| Compound | Space group | System | Functional | Remark | Result |
|---|---|---|---|---|---|
| HfMnNiZn2Ge4 | No. 8 | - | DFT-r2SCAN | - | calculated density 7.47 g/cm^3; energy above the convex hull of competing phases 67 meV per atom; E_coh 3.88 eV atom⁻¹; D(EF) 0.21 per eV per atom |
| ScInO3 | No. 148 | nitrogen-on-oxygen substitution (NO) | r²SCAN with HSE06 band edges | further charges may be stable | emission bandwidth at 300 K for electron capture by a center of charge 0 0.59 eV |
| Ni15AlSb4 | P4/mmm | - | DFT-r2SCAN | - | density of states at the Fermi level 0.65 per eV per atom |
| PbPo | Fm-3m | (111) surface, ending in half a plane of Po over Pb | r²SCAN+rVV10 | - | direction-averaged surface stress (tensile positive) 0.3 N/m |
| CsNaHgS2 | Cmme | - | r²SCAN+rVV10 | - | B0 20 GPa |
| Tb2CrTaO7 | No. 91 | - | r²SCAN+U | - | calculated density 8.25 g/cm^3; energy above the convex hull of competing phases 29 meV per atom |
| CdScAu2Si2 | No. 187 | - | DFT (LDA) | - | volume 17.2 Å³/atom |
| In4NAsBi2 | No. 156 | - | DFT-r2SCAN | - | formation enthalpy 0.13 eV atom⁻¹ |
| Sc2Pd2BiSb | No. 6 | - | DFT-r2SCAN | - | average net Bader charge per Sc atom 1.61 e; average net Bader charge per Pd atom -1.15 e; average net Bader charge per Bi atom -0.47 e; average net Bader charge per Sb atom -0.46 e |
| C49-TiSi2 on GaP(001) | - | - | r²SCAN with HSE06 band edges | this method failed a lab check: a barrier's change between two contacts on one III–V crystal; this method failed a lab check: a barrier's change between two nitrides or other such compounds on Si or Ge | Schottky barrier to the conduction band 1.27 eV; Schottky barrier to the valence band 0.965 eV |
| SrRhIrGe2 | I-4m2 | - | DFT-HSE06 | - | electronic density of states near the Fermi level (within about 0.2 eV) 0.194 states/eV per atom |
| C10H8CdCl4N2 | No. 14 | - | r²SCAN+rVV10 | - | main component Vzz of the EFG tensor at N -7.28 ×10²¹ V/m²; asymmetry parameter of the electric field gradient at N 0.23; absolute value of the nuclear quadrupole coupling constant of nitrogen 3.60 MHz; highest-frequency N NQR line 2.90 MHz; main component Vzz of the EFG tensor at Cd -5.60 ×10²¹ V/m²; asymmetry parameter of the electric field gradient at Cd 0.08 |